First-principles data

At the r2SCAN+rVV10 level, Rb2CoSe2 in Ibam shows a rms displacement at 298 K (Rb, a) of 0.156 Å, a rms displacement at 298 K (Rb, b) of 0.161 Å, a rms displacement at 298 K (Rb, c) of 0.152 Å, a rms displacement at 298 K (Co, a) of 0.129 Å, a rms displacement at 298 K (Co, b) of 0.136 Å and a rms displacement at 298 K (Co, c) of 0.123 Å.
According to r2SCAN+rVV10, KHg2O2I in P6222 has a rms displacement at 298 K (I, c) of 0.192 Å and a rms displacement at 298 K (I, perpendicular to c) of 0.145 Å.
According to r2SCAN, CsPbPO4 in Pnma has a rms displacement at 298 K (P, a) of 0.113 Å, a rms displacement at 298 K (P, b) of 0.100 Å, a rms displacement at 298 K (P, c) of 0.134 Å, a rms displacement at 298 K (O, a) of 0.144 Å, a rms displacement at 298 K (O, b) of 0.144 Å and a rms displacement at 298 K (O, c) of 0.166 Å.
At the r2SCAN level, LiSrC3O3N3 in C2/c shows a rms displacement at 298 K (Li, a) of 0.119 Å, a rms displacement at 298 K (Li, b) of 0.108 Å, a rms displacement at 298 K (Li, c) of 0.117 Å, a rms displacement at 298 K (Sr, a) of 0.081 Å, a rms displacement at 298 K (Sr, b) of 0.093 Å and a rms displacement at 298 K (Sr, c) of 0.109 Å.
At the r2SCAN level, scandium tantalate in Pnc2 shows a rms displacement at 298 K (O, a) of 0.072 Å, a rms displacement at 298 K (O, b) of 0.075 Å and a rms displacement at 298 K (O, c) of 0.074 Å.
At the r2SCAN level, Na5SnP3 in P21/c shows a rms displacement at 298 K (P, a) of 0.111 Å, a rms displacement at 298 K (P, b) of 0.116 Å and a rms displacement at 298 K (P, c) of 0.113 Å.
According to r2SCAN, Ca2PtRhO6 in C2/m has a rms displacement at 298 K (Rh, a) of 0.054 Å, a rms displacement at 298 K (Rh, b) of 0.050 Å, a rms displacement at 298 K (Rh, c) of 0.052 Å, a rms displacement at 298 K (O, a) of 0.070 Å, a rms displacement at 298 K (O, b) of 0.072 Å and a rms displacement at 298 K (O, c) of 0.071 Å.
At the r2SCAN level, K3Pt2O4 in Cmcm shows a rms displacement at 298 K (K, a) of 0.122 Å, a rms displacement at 298 K (K, b) of 0.128 Å, a rms displacement at 298 K (K, c) of 0.132 Å, a rms displacement at 298 K (Pt, a) of 0.085 Å, a rms displacement at 298 K (Pt, b) of 0.103 Å and a rms displacement at 298 K (Pt, c) of 0.086 Å.
According to r2SCAN+rVV10, Ba5AuI5 in C2/m has a rms displacement at 298 K (Ba, a) of 0.165 Å, a rms displacement at 298 K (Ba, b) of 0.143 Å, a rms displacement at 298 K (Ba, c) of 0.145 Å, a rms displacement at 298 K (Au, a) of 0.161 Å, a rms displacement at 298 K (Au, b) of 0.154 Å and a rms displacement at 298 K (Au, c) of 0.135 Å.
According to r2SCAN+rVV10, tin monoxide in Pmn21 has a rms displacement at 298 K (Sn, a) of 0.100 Å, a rms displacement at 298 K (Sn, b) of 0.117 Å, a rms displacement at 298 K (Sn, c) of 0.131 Å, a rms displacement at 298 K (O, a) of 0.105 Å, a rms displacement at 298 K (O, b) of 0.133 Å and a rms displacement at 298 K (O, c) of 0.132 Å.
According to r2SCAN+U, Mg2FeSbO6 in R3 has a rms displacement at 298 K (Mg, c) of 0.073 Å, a rms displacement at 298 K (Mg, perpendicular to c) of 0.068 Å, a rms displacement at 298 K (Fe, c) of 0.063 Å, a rms displacement at 298 K (Fe, perpendicular to c) of 0.061 Å, a rms displacement at 298 K (Sb, c) of 0.052 Å and a rms displacement at 298 K (Sb, perpendicular to c) of 0.050 Å.
At the r2SCAN level, Ba3Sc2H2O5 in I4/mmm shows a rms displacement at 298 K (H, c) of 0.170 Å and a rms displacement at 298 K (H, perpendicular to c) of 0.183 Å.
According to r2SCAN, FeMo3S4 in P-1 has a rms displacement at 298 K (Fe, a) of 0.149 Å, a rms displacement at 298 K (Fe, b) of 0.096 Å, a rms displacement at 298 K (Fe, c) of 0.102 Å, a rms displacement at 298 K (Mo, a) of 0.060 Å, a rms displacement at 298 K (Mo, b) of 0.060 Å and a rms displacement at 298 K (Mo, c) of 0.060 Å.
At the r2SCAN+rVV10 level, chromium germanium telluride in R-3 shows a rms displacement at 298 K (Cr, c) of 0.123 Å, a rms displacement at 298 K (Cr, perpendicular to c) of 0.089 Å, a rms displacement at 298 K (Ge, c) of 0.135 Å, a rms displacement at 298 K (Ge, perpendicular to c) of 0.094 Å, a rms displacement at 298 K (Te, c) of 0.123 Å and a rms displacement at 298 K (Te, perpendicular to c) of 0.097 Å.
According to r2SCAN, SrB4S7 in Pmn21 has a rms displacement at 298 K (Sr, a) of 0.118 Å, a rms displacement at 298 K (Sr, b) of 0.112 Å, a rms displacement at 298 K (Sr, c) of 0.118 Å, a rms displacement at 298 K (B, a) of 0.077 Å, a rms displacement at 298 K (B, b) of 0.077 Å and a rms displacement at 298 K (B, c) of 0.077 Å.
At the r2SCAN+rVV10 level, BaC2O4·2H2O in P21/c shows a rms displacement at 298 K (C, a) of 0.115 Å, a rms displacement at 298 K (C, b) of 0.101 Å, a rms displacement at 298 K (C, c) of 0.109 Å, a rms displacement at 298 K (O, a) of 0.132 Å, a rms displacement at 298 K (O, b) of 0.123 Å and a rms displacement at 298 K (O, c) of 0.144 Å.
At the r2SCAN+U level, In2GaVO6 in R3 shows a rms displacement at 298 K (In, c) of 0.070 Å, a rms displacement at 298 K (In, perpendicular to c) of 0.062 Å, a rms displacement at 298 K (Ga, c) of 0.067 Å, a rms displacement at 298 K (Ga, perpendicular to c) of 0.062 Å, a rms displacement at 298 K (V, c) of 0.063 Å and a rms displacement at 298 K (V, perpendicular to c) of 0.059 Å.
At the r2SCAN+rVV10 level, lead thiocyanate in C2/c shows a rms displacement at 298 K (Pb, a) of 0.138 Å, a rms displacement at 298 K (Pb, b) of 0.146 Å, a rms displacement at 298 K (Pb, c) of 0.136 Å, a rms displacement at 298 K (C, a) of 0.135 Å, a rms displacement at 298 K (C, b) of 0.142 Å and a rms displacement at 298 K (C, c) of 0.131 Å.
According to r2SCAN, zinc germanate in R-3 has a rms displacement at 298 K (Zn, c) of 0.084 Å, a rms displacement at 298 K (Zn, perpendicular to c) of 0.096 Å, a rms displacement at 298 K (Ge, c) of 0.072 Å, a rms displacement at 298 K (Ge, perpendicular to c) of 0.082 Å, a rms displacement at 298 K (O, c) of 0.095 Å and a rms displacement at 298 K (O, perpendicular to c) of 0.109 Å.
According to r2SCAN, Na3ScCl6 in P21/c has a rms displacement at 298 K (Cl, a) of 0.159 Å, a rms displacement at 298 K (Cl, b) of 0.150 Å and a rms displacement at 298 K (Cl, c) of 0.164 Å.
According to r2SCAN, Mn2CoGe in Imm2 has a rms displacement at 298 K (Ge, a) of 0.075 Å, a rms displacement at 298 K (Ge, b) of 0.083 Å and a rms displacement at 298 K (Ge, c) of 0.087 Å.
At the r2SCAN level, Ba5LaO6 in C2/m shows a rms displacement at 298 K (Ba, a) of 0.092 Å, a rms displacement at 298 K (Ba, b) of 0.091 Å, a rms displacement at 298 K (Ba, c) of 0.092 Å, a rms displacement at 298 K (La, a) of 0.078 Å, a rms displacement at 298 K (La, b) of 0.079 Å and a rms displacement at 298 K (La, c) of 0.078 Å.
According to r2SCAN, BaCuO2(O2) in P-1 has a rms displacement at 298 K (O, a) of 0.126 Å, a rms displacement at 298 K (O, b) of 0.111 Å and a rms displacement at 298 K (O, c) of 0.136 Å.
At the r2SCAN level, ZnAlPS in R3m shows a rms displacement at 298 K (S, c) of 0.081 Å and a rms displacement at 298 K (S, perpendicular to c) of 0.089 Å.